First-principles data

When AsIMgZn (#166) is calculated with HSE06+D3, the unit cell volume (hexagonal axes) is 592.9 Å³ and the number of atoms in the cell is 24.
We ran GFN1-xTB (tight binding) on STi (#187) and found that its unit cell volume is 31.32 Å³ and its number of atoms in the cell is 2.
When Sc2AsSe (P4/mmm) is calculated with r2SCAN meta-GGA, the unit cell volume is 81.85 Å³ and the number of formula units Z is 1.
When CaIn3Mg (#119) is calculated with r2SCAN meta-GGA, the unit cell volume (10 atoms) is 267.0 Å³.
When Ba3Br3P (#11) is calculated with r2SCAN meta-GGA, the unit cell volume is 553.3 Å³ and the number of atoms in the cell is 14.
We ran r2SCAN meta-GGA on CsCuCdS2 (Cmme) and found that its unit cell volume is 546.1 Å³ and its number of atoms in the cell is 20.
We ran r2SCAN+U on Mo3O5 (P-3) and found that its unit cell volume (48 atoms) is 561.1 Å³ and its volume per atom is 11.69 Å³.
We ran r2SCAN meta-GGA on Ga3Ge2O14Pb3Sb (#150) and found that its unit cell volume (Z = 1) is 318.1 Å³.